{"compound": "Pd2Al", "space_group": "Pnma", "method": "rVV10", "unit-cell volume (Z = 4) [Å³]": 180.2, "volume per atom [Å³]": 15.02}
{"compound": "orthorhombic CuCa2Si", "space_group": "Amm2", "method": "DFT (r2SCAN)", "unit-cell volume (Z = 2) [Å³]": 193.0}
{"compound": "hexagonal Ta2CP", "space_group": "P63/mmc", "method": "DFT (r2SCAN)", "unit-cell volume (8 atoms) [Å³]": 107.8}
{"compound": "Zr3C", "space_group": "C2/m", "method": "DFT (r2SCAN)", "unit-cell volume (Z = 2) [Å³]": 154.5, "volume per atom [Å³]": 19.32}
{"compound": "InGaN2", "space_group": "P3m1", "method": "DFT (LDA)", "unit-cell volume [Å³]": 52.85, "number of formula units Z": 1, "volume per atom [Å³]": 13.21}
{"compound": "tetragonal TaTiSn2O6", "space_group": "P4/mmm", "method": "AM05", "unit-cell volume [Å³]": 125.4, "number of formula units Z": 1, "volume per atom [Å³]": 12.54}
{"compound": "tetragonal Mn2V", "space_group": "I4/mmm", "method": "SCAN", "unit-cell volume (Z = 2) [Å³]": 66.99}
{"compound": "orthorhombic MoZr2CN", "space_group": "Pmma", "method": "DFT (r2SCAN)", "unit-cell volume (20 atoms) [Å³]": 266.4, "volume per atom [Å³]": 13.32}
{"compound": "monoclinic Pu2MgK3O9", "space_group": "Cm", "method": "r2SCAN+U", "unit-cell volume [Å³]": 425.4, "number of formula units Z": 2}
{"compound": "monoclinic In4CuAg2", "space_group": "C2/m", "method": "DFT (r2SCAN)", "unit-cell volume [Å³]": 295.7, "number of atoms in the cell": 14}
{"compound": "cubic ZrRbCsCl6", "space_group": "F-43m", "method": "DFT (r2SCAN)", "unit-cell volume [Å³]": 1115, "number of formula units Z": 4, "volume per atom [Å³]": 30.98}
{"compound": "rhombohedral TiCuS2", "space_group": "R3m", "method": "DFT (r2SCAN)", "unit-cell volume (hexagonal axes) [Å³]": 196.4, "number of formula units Z": 3}
{"compound": "monoclinic ZrHf2Pb2O8", "space_group": "C2/m", "method": "MACE-MPA-0 (machine-learned potential)", "unit-cell volume [Å³]": 418.9, "number of formula units Z": 2}
{"compound": "tetragonal Cu5Pt", "space_group": "P4/mmm", "method": "hybrid DFT (HSE06)", "unit-cell volume [Å³]": 75.35, "number of formula units Z": 1}
{"compound": "Mg2ScNbO6", "space_group": "P4/mmm", "method": "DFT (r2SCAN)", "unit-cell volume [Å³]": 125.2, "number of atoms in the cell": 10}
{"compound": "hexagonal In2ZnGeO6", "space_group": "P-6m2", "method": "DFT (r2SCAN)", "unit-cell volume (10 atoms) [Å³]": 119.9}
{"compound": "monoclinic AgSc2P2O", "space_group": "C2/m", "method": "DFT (r2SCAN)", "unit-cell volume (Z = 4) [Å³]": 391.0}
{"compound": "monoclinic Sn5Ti3S12", "space_group": "Pm", "method": "r2SCAN+rVV10", "unit-cell volume [Å³]": 441.4, "number of formula units Z": 1}
{"compound": "Pd3InSb2", "space_group": "Cmcm", "method": "DFT (r2SCAN)", "unit-cell volume [Å³]": 487.4, "number of atoms in the cell": 24}
{"compound": "triclinic Mn3Li2F12", "space_group": "P-1", "method": "r2SCAN+U", "unit-cell volume [Å³]": 202.5, "number of formula units Z": 1}
{"compound": "tetragonal KIF", "space_group": "I4/mmm", "method": "DFT (r2SCAN)", "unit-cell volume [Å³]": 334.4, "number of formula units Z": 4, "volume per atom [Å³]": 27.87}
{"compound": "monoclinic Fe3YGe2", "space_group": "C2/m", "method": "DFT (r2SCAN)", "unit-cell volume [Å³]": 382.3, "number of formula units Z": 4}
{"compound": "cubic Bi4Au3La3", "space_group": "I-43d", "method": "DFT (r2SCAN)", "unit-cell volume (Z = 4) [Å³]": 1122}
{"compound": "TaW2MoC4", "space_group": "Pmm2", "method": "DFT-PBEsol", "unit-cell volume (Z = 1) [Å³]": 83.94, "volume per atom [Å³]": 10.49}